IrVO4 (P21/c) was studied in HSE, where its net moment equals 0.00 μB/atom.

Within r2SCAN+U, rhombohedral Cr2MnCoO6 (R3, rhombohedral) is found to have a net moment of 0.60 μB/atom.

Within r2SCAN+U, monoclinic Ir2FeSr6O12 (C2/m, monoclinic) is found to have a net moment of 0.38 μB/atom.

trigonal MgPNS2 (P-3, trigonal) was studied in r2SCAN+rVV10, where its net moment equals 0.00 μB/atom.

Within r²SCAN, Na2SrPuS4 (P2/m) is found to have a net moment of 0.50 μB/atom.

tetragonal ZnNbTiHf (P4mm, tetragonal) was studied in r²SCAN, where its net moment equals 0.00 μB/atom.

tetragonal AlCuTiPt (P42/mmc, tetragonal) was studied in GGA-PBEsol, where its net moment equals 0.16 μB/atom.

Within r²SCAN, Tl6PuO12 (R-3) is found to have a net moment of 0.06 μB/atom.

Within r2SCANh, MgGa(CN2)2(OH) (P1) is found to have a net moment of 0.00 μB/atom.

triclinic Ir7NiN16 (P1, triclinic) was studied in r²SCAN, where its net moment equals 0.00 μB/atom.

Ag6OsF12 (R-3) was studied in r²SCAN, where its net moment equals 0.00 μB/atom.

hexagonal CrNbP (P-62m, hexagonal) was studied in HSE, where its net moment equals 0.00 μB/atom.